{"compound": "LaNi2Zn3(10-10) slab", "space_group": "P6/mmm", "method": "RPBE", "E_ads(N) from RPBE [eV]": -1.09}